{"formula": "Ga2 O4 Sr1", "sg": "P21/c", "case": "free carriers (electrons)", "xc": "HSE06 hybrid DFT", "(S²σ/τ)_max at T = 300 K [×10¹⁰ W/(m K² s)]": 2.5, "(S²σ/τ)_max at T = 600 K [×10¹⁰ W/(m K² s)]": 7.0, "(S²σ/τ)_max at T = 900 K [×10¹⁰ W/(m K² s)]": 13}
{"formula": "Ga2 S1 Te2", "sg": "Imm2", "case": "free holes", "xc": "HSE06 + SOC", "(S²σ/τ)_max at T = 300 K [×10¹⁰ W/(m K² s)]": 8.7, "(S²σ/τ)_max at T = 600 K [×10¹⁰ W/(m K² s)]": 31, "(S²σ/τ)_max at T = 900 K [×10¹⁰ W/(m K² s)]": 56}
{"formula": "Ba1 Bi2 O6 Sr1", "sg": "P21", "case": "free holes", "xc": "r2SCAN + SOC", "remark": "The undoped crystal's own electrons and holes change the coefficient by 10 μV/K or more up to 10¹⁸ per cm³ at 600 K and up to 10¹⁹ at 900 K, and the second set's often at heavier doping and lower temperature too. Those values, of which some even have their sign reversed, hang on the gap, and on giving electrons and holes the same relaxation time. r2SCAN usually makes a gap too narrow. HSE06 gives these bands a gap of 1.00 eV", "(S²σ/τ)_max at T = 300 K [×10¹⁰ W/(m K² s)]": 21, "(S²σ/τ)_max at T = 600 K [×10¹⁰ W/(m K² s)]": 43, "(S²σ/τ)_max at T = 900 K [×10¹⁰ W/(m K² s)]": 56}
{"formula": "Ba3 Bi1 Na1 O6", "sg": "R-3c", "case": "free holes", "xc": "r2SCAN + SOC", "(S²σ/τ)_max at T = 300 K [×10¹⁰ W/(m K² s)]": 11, "(S²σ/τ)_max at T = 600 K [×10¹⁰ W/(m K² s)]": 14, "(S²σ/τ)_max at T = 900 K [×10¹⁰ W/(m K² s)]": 15}
{"formula": "Cs1 S2 Tm1", "sg": "R-3m", "case": "free carriers (electrons)", "xc": "HSE06 hybrid DFT", "(S²σ/τ)_max at T = 300 K [×10¹⁰ W/(m K² s)]": 11, "(S²σ/τ)_max at T = 600 K [×10¹⁰ W/(m K² s)]": 30, "(S²σ/τ)_max at T = 900 K [×10¹⁰ W/(m K² s)]": 55}
{"formula": "KVO2(SeO4)·3H2O", "sg": "P21", "case": "free carriers (electrons)", "xc": "HSE06 + SOC", "(S²σ/τ)_max at T = 300 K [×10¹⁰ W/(m K² s)]": 16, "(S²σ/τ)_max at T = 600 K [×10¹⁰ W/(m K² s)]": 24, "(S²σ/τ)_max at T = 900 K [×10¹⁰ W/(m K² s)]": 26}
{"formula": "ScGa(BO3)2", "sg": "R-3", "case": "electrons", "xc": "r2SCAN + SOC", "(S²σ/τ)_max at T = 300 K [×10¹⁰ W/(m K² s)]": 21, "(S²σ/τ)_max at T = 600 K [×10¹⁰ W/(m K² s)]": 30, "(S²σ/τ)_max at T = 900 K [×10¹⁰ W/(m K² s)]": 30}
{"formula": "MgAgAs-type ScAuSn", "case": "free holes", "xc": "r2SCAN + SOC", "remark": "The undoped crystal's own electrons and holes change the coefficient by 10 μV/K or more up to 10¹⁹ per cm³ at 300 K, up to 10²⁰ at 600 K and up to 10²⁰ at 900 K, and the second set's often at heavier doping and lower temperature too. Those values, of which some even have their sign reversed, hang on the gap, and on giving electrons and holes the same relaxation time. r2SCAN usually makes a gap too narrow. HSE06 gives these bands a gap of 0.17 eV", "(S²σ/τ)_max at T = 300 K [×10¹⁰ W/(m K² s)]": 6.9, "(S²σ/τ)_max at T = 600 K [×10¹⁰ W/(m K² s)]": 18, "(S²σ/τ)_max at T = 900 K [×10¹⁰ W/(m K² s)]": 32}
{"formula": "Al3 O7 P1", "sg": "R3m", "case": "free carriers (electrons)", "xc": "HSE06 + SOC", "(S²σ/τ)_max at T = 300 K [×10¹⁰ W/(m K² s)]": 2.7, "(S²σ/τ)_max at T = 600 K [×10¹⁰ W/(m K² s)]": 7.6, "(S²σ/τ)_max at T = 900 K [×10¹⁰ W/(m K² s)]": 14}
{"formula": "Ag2 Hg1 S4 Si1", "sg": "I-42m", "case": "free carriers (electrons)", "xc": "r2SCAN + SOC", "remark": "The undoped crystal's own electrons and holes change the coefficient by 10 μV/K or more up to 10¹⁸ per cm³ at 900 K, and the second set's often at heavier doping and lower temperature too. Those values hang on the gap, and on giving electrons and holes the same relaxation time. r2SCAN usually makes a gap too narrow. HSE06 gives these bands a gap of 1.53 eV", "(S²σ/τ)_max at T = 300 K [×10¹⁰ W/(m K² s)]": 2.6, "(S²σ/τ)_max at T = 600 K [×10¹⁰ W/(m K² s)]": 11, "(S²σ/τ)_max at T = 900 K [×10¹⁰ W/(m K² s)]": 22}
{"formula": "ordered GeTe0.75Se0.25", "sg": "R3m", "case": "free carriers (electrons)", "xc": "HSE06 + SOC", "maximum S²σ/τ at 300 K for abs(S) ≥ 100 μV/K [×10¹⁰ W/(m K² s)]": 4.0, "maximum S²σ/τ at 600 K for abs(S) ≥ 100 μV/K [×10¹⁰ W/(m K² s)]": 9.7}
{"formula": "MgZrO3", "sg": "R-3", "case": "electrons", "xc": "HSE06 + SOC", "(S²σ/τ)_max at T = 300 K [×10¹⁰ W/(m K² s)]": 32, "(S²σ/τ)_max at T = 600 K [×10¹⁰ W/(m K² s)]": 38, "(S²σ/τ)_max at T = 900 K [×10¹⁰ W/(m K² s)]": 40}
{"formula": "Sm2SCl4", "sg": "C2/c", "case": "electrons", "xc": "r2SCAN + SOC", "(S²σ/τ)_max at T = 300 K [×10¹⁰ W/(m K² s)]": 18, "(S²σ/τ)_max at T = 600 K [×10¹⁰ W/(m K² s)]": 27, "(S²σ/τ)_max at T = 900 K [×10¹⁰ W/(m K² s)]": 27}
{"formula": "S2 Sc2 Te1", "sg": "Immm", "case": "free carriers (electrons)", "xc": "HSE06 + SOC", "(S²σ/τ)_max at T = 300 K [×10¹⁰ W/(m K² s)]": 9.0, "(S²σ/τ)_max at T = 600 K [×10¹⁰ W/(m K² s)]": 27, "(S²σ/τ)_max at T = 900 K [×10¹⁰ W/(m K² s)]": 49}
{"formula": "Ca1 F12 Nb2", "sg": "C2", "case": "free carriers (electrons)", "xc": "r2SCAN + SOC", "remark": "The electrons are so heavy that they may hop rather than move in bands, which the calculation assumes", "(S²σ/τ)_max at T = 300 K [×10¹⁰ W/(m K² s)]": 2.9, "(S²σ/τ)_max at T = 600 K [×10¹⁰ W/(m K² s)]": 2.6, "(S²σ/τ)_max at T = 900 K [×10¹⁰ W/(m K² s)]": 2.2}
{"formula": "KAuS", "sg": "Cmcm", "case": "holes", "xc": "HSE06 + SOC", "(S²σ/τ)_max at T = 300 K [×10¹⁰ W/(m K² s)]": 11, "(S²σ/τ)_max at T = 600 K [×10¹⁰ W/(m K² s)]": 26, "(S²σ/τ)_max at T = 900 K [×10¹⁰ W/(m K² s)]": 38}
{"formula": "Cs1 Cu2 Sc3 Te6", "sg": "C2/m", "case": "free holes", "xc": "r2SCAN + SOC", "remark": "The undoped crystal's own electrons and holes change the coefficient by 10 μV/K or more up to 10¹⁹ per cm³ at 300 K, up to 10¹⁹ at 600 K and up to 10²⁰ at 900 K, and the second set's often at heavier doping and lower temperature too. Those values hang on the gap, and on giving electrons and holes the same relaxation time. r2SCAN usually makes a gap too narrow. HSE06 gives these bands a gap of 0.47 eV", "maximum S²σ/τ at 600 K for abs(S) ≥ 100 μV/K [×10¹⁰ W/(m K² s)]": 6.3, "maximum S²σ/τ at 900 K for abs(S) ≥ 100 μV/K [×10¹⁰ W/(m K² s)]": 9.9}
{"formula": "lithiowodginite (LiTa3O8)", "case": "free carriers (electrons)", "xc": "r2SCAN + SOC", "(S²σ/τ)_max at T = 300 K [×10¹⁰ W/(m K² s)]": 10, "(S²σ/τ)_max at T = 600 K [×10¹⁰ W/(m K² s)]": 21, "(S²σ/τ)_max at T = 900 K [×10¹⁰ W/(m K² s)]": 25}
{"formula": "TlAgSe", "sg": "Pnma", "case": "holes", "xc": "r2SCAN + SOC", "remark": "The undoped crystal's own electrons and holes change the coefficient by 10 μV/K or more up to 10¹⁸ per cm³ at 600 K and up to 10¹⁹ at 900 K, and the second set's often at heavier doping and lower temperature too. Those values, of which some even have their sign reversed, hang on the gap, and on giving electrons and holes the same relaxation time. r2SCAN usually makes a gap too narrow. HSE06 gives these bands a gap of 0.99 eV", "maximum S²σ/τ at 300 K for abs(S) ≥ 100 μV/K [×10¹⁰ W/(m K² s)]": 16}
{"formula": "Ag2 Ge1 Se4 Sr1", "sg": "I222", "case": "free carriers (electrons)", "xc": "r2SCAN + SOC", "remark": "The undoped crystal's own electrons and holes change the coefficient by 10 μV/K or more up to 10¹⁹ per cm³ at 600 K and up to 10¹⁹ at 900 K, and the second set's often at heavier doping and lower temperature too. Those values hang on the gap, and on giving electrons and holes the same relaxation time. r2SCAN usually makes a gap too narrow. HSE06 gives these bands a gap of 0.73 eV", "maximum S²σ/τ at 300 K for abs(S) ≥ 100 μV/K [×10¹⁰ W/(m K² s)]": 4.6, "maximum S²σ/τ at 600 K for abs(S) ≥ 100 μV/K [×10¹⁰ W/(m K² s)]": 14}
{"formula": "wurtzite InSb", "case": "free holes", "xc": "r2SCAN + SOC", "remark": "The undoped crystal's own electrons and holes change the coefficient by 10 μV/K or more up to 10¹⁹ per cm³ at 300 K, up to 10¹⁹ at 600 K and up to 10¹⁹ at 900 K, and the second set's often at heavier doping and lower temperature too. Those values, of which some even have their sign reversed, hang on the gap, and on giving electrons and holes the same relaxation time. r2SCAN can close a real gap. HSE06 gives these bands a gap of 0.12 eV", "(S²σ/τ)_max at T = 300 K [×10¹⁰ W/(m K² s)]": 3.0, "(S²σ/τ)_max at T = 600 K [×10¹⁰ W/(m K² s)]": 9.4, "(S²σ/τ)_max at T = 900 K [×10¹⁰ W/(m K² s)]": 18}
{"formula": "RbF·H2O", "sg": "Pnma", "case": "free carriers (electrons)", "xc": "HSE06 + SOC", "(S²σ/τ)_max at T = 300 K [×10¹⁰ W/(m K² s)]": 3.0, "(S²σ/τ)_max at T = 600 K [×10¹⁰ W/(m K² s)]": 8.3, "(S²σ/τ)_max at T = 900 K [×10¹⁰ W/(m K² s)]": 15}
{"formula": "CuAlCl4", "sg": "P-42c", "case": "holes", "xc": "r2SCAN + SOC", "remark": "The holes are so heavy that they may hop rather than move in bands, which the calculation assumes", "(S²σ/τ)_max at T = 300 K [×10¹⁰ W/(m K² s)]": 3.0, "(S²σ/τ)_max at T = 600 K [×10¹⁰ W/(m K² s)]": 3.9, "(S²σ/τ)_max at T = 900 K [×10¹⁰ W/(m K² s)]": 3.5}
{"formula": "Ca1 O3 Sr2", "sg": "Fddd", "case": "free holes", "xc": "r2SCAN + SOC", "(S²σ/τ)_max at T = 300 K [×10¹⁰ W/(m K² s)]": 37, "(S²σ/τ)_max at T = 600 K [×10¹⁰ W/(m K² s)]": 69, "(S²σ/τ)_max at T = 900 K [×10¹⁰ W/(m K² s)]": 76}
{"formula": "F6 Pt1 Zn1", "sg": "R-3", "case": "free carriers (electrons)", "xc": "r2SCAN + SOC", "(S²σ/τ)_max at T = 300 K [×10¹⁰ W/(m K² s)]": 20, "(S²σ/τ)_max at T = 600 K [×10¹⁰ W/(m K² s)]": 35, "(S²σ/τ)_max at T = 900 K [×10¹⁰ W/(m K² s)]": 39}
{"formula": "Sr2Ti7O16", "sg": "R-3", "case": "electrons", "xc": "r2SCAN + SOC", "remark": "The electrons are so heavy that they may hop rather than move in bands, which the calculation assumes", "(S²σ/τ)_max at T = 300 K [×10¹⁰ W/(m K² s)]": 19}
{"formula": "Al1 O4 V1", "sg": "Cmcm", "case": "free carriers (electrons)", "xc": "r2SCAN + SOC", "(S²σ/τ)_max at T = 300 K [×10¹⁰ W/(m K² s)]": 29, "(S²σ/τ)_max at T = 600 K [×10¹⁰ W/(m K² s)]": 34, "(S²σ/τ)_max at T = 900 K [×10¹⁰ W/(m K² s)]": 30}
{"formula": "O8 Se1 Te3", "sg": "P-1", "case": "free holes", "xc": "r2SCAN + SOC", "(S²σ/τ)_max at T = 300 K [×10¹⁰ W/(m K² s)]": 9.8, "(S²σ/τ)_max at T = 600 K [×10¹⁰ W/(m K² s)]": 13, "(S²σ/τ)_max at T = 900 K [×10¹⁰ W/(m K² s)]": 15}
{"formula": "La1 Rb1 S2", "sg": "R-3m", "case": "free carriers (electrons)", "xc": "HSE06 + SOC", "(S²σ/τ)_max at T = 300 K [×10¹⁰ W/(m K² s)]": 12, "(S²σ/τ)_max at T = 600 K [×10¹⁰ W/(m K² s)]": 33, "(S²σ/τ)_max at T = 900 K [×10¹⁰ W/(m K² s)]": 56}
{"formula": "S2 Se2 Te3 Y4", "sg": "C2/m", "case": "free carriers (electrons)", "xc": "r2SCAN + SOC", "(S²σ/τ)_max at T = 300 K [×10¹⁰ W/(m K² s)]": 28, "(S²σ/τ)_max at T = 600 K [×10¹⁰ W/(m K² s)]": 51, "(S²σ/τ)_max at T = 900 K [×10¹⁰ W/(m K² s)]": 63}
{"formula": "CuAu-ordered CuAlSe2", "case": "free carriers (electrons)", "xc": "r2SCAN + SOC", "(S²σ/τ)_max at T = 300 K [×10¹⁰ W/(m K² s)]": 3.2, "(S²σ/τ)_max at T = 600 K [×10¹⁰ W/(m K² s)]": 13, "(S²σ/τ)_max at T = 900 K [×10¹⁰ W/(m K² s)]": 35}
{"formula": "tetragonal YNbO4", "sg": "I41/a", "case": "electrons", "xc": "HSE06 + SOC", "(S²σ/τ)_max at T = 300 K [×10¹⁰ W/(m K² s)]": 19, "(S²σ/τ)_max at T = 600 K [×10¹⁰ W/(m K² s)]": 34, "(S²σ/τ)_max at T = 900 K [×10¹⁰ W/(m K² s)]": 39}